With r2SCAN with HSE06 band edges, we obtain for the nitrogen self-interstitial in Mg2AsN3 [No. 36] (remark: further charges may be stable) an unpaired-spin count for q = +3 of 0.00, an unpaired-spin count for q = +2 of 1, an unpaired-spin count for q = +1 of 0.00, an unpaired-spin count for q = 0 of 1 and an unpaired-spin count for q = -1 of 0.00.
With r2SCAN shifted to the HSE06 gap, we obtain for Cs2Cu(SeO3)2 [C2/m] a threshold energy for direct absorption of 1 per micrometer of 3.03 eV, a calculated absorption onset relative to the band gap of 0.00 eV, an α at 589 nm (direct transitions only) of 0.00 per μm and an ideal solar cell efficiency for a 0.5 μm thick absorber with direct absorption only of 2.9 %.
Calculations on NpSi2 (neptunium disilicide) [No. 15] (+3% isotropic strain within the (010) plane) with rVV10 yield a calculated energy gap of 0.00 eV.
Calculations on A-type samarium oxide (at 300 kelvin) with r²SCAN yield a κ_lat of 5.7 W/m-K, an isotopically pure κ_ph of 5.7 W/m-K, a lattice thermal conductivity at a crystallite size of 100 nm of 4.2 W/m-K, a phonon thermal diffusivity of 2.4 mm²/s, a constant-volume heat capacity of 2.34 MJ/(m³ K) and a C_v-weighted anharmonic phonon linewidth as % of frequency of 2.9. Measurements on Sm2O3 (phase not stated) find a thermal conductivity of 2.07 W/(m K).
Calculations on cesium cerium chloride (CsCeCl4) [No. 63] with r2SCAN+U shifted to the HSE06 gap yield an index of refraction for a-polarized light (589 nm) of 1.55, an index of refraction for b-polarized light (589 nm) of 1.56 and a n (E ∥ c, λ = 589 nm) of 1.57.
Calculations on Li6CoV(CO3)2(PO4)2 [No. 6] with r2SCAN+U yield an average cobalt spin moment with its induced spin polarisation included of 3 μB and an average vanadium spin moment with its induced spin polarisation included of 3 μB.
Calculations on silver neptunium chloride (AgNpCl6) [No. 148] with HSE06 yield a calculated energy gap of 1.66 eV.
With rVV10, we obtain for Ga3Al3TeSe2S3 [No. 157] (biaxially strained by +2% in the (0001) plane, cell otherwise fixed) a wavenumber of the lowest-lying optical phonon at the Brillouin zone centre (negative if imaginary) of 67.81 cm^-1.
Calculations on a bromine-on-chlorine substitution (site 2 of 3) in beta-Y2NCl3 (1/18 substitution) with r²SCAN yield a lattice parameter along the a axis of 16.07 Å, a b lattice parameter of 3.824 Å, a lattice parameter c of 10.67 Å, a mean distance between the dopant and its 3 nearest neighbours of 2.927 Å and a per-atom volume change ΔV/V_0 of 2.170 %.
With r2SCAN+rVV10, we obtain for sodium lanthanum sulfide (Na3LaS3) [No. 148] an energy above the hull (EAH) of 64 meV/atom, a cohesive energy E_c of 4.11 eV/atom and a theoretical density of 2.83 g/cm^3.
With r²SCAN, we obtain for Hf4FeCo [I422] a K_0 of 129 GPa.
With HSE06, we obtain for CsRe3S4Br2 [No. 14] a calculated energy gap of 2.63 eV.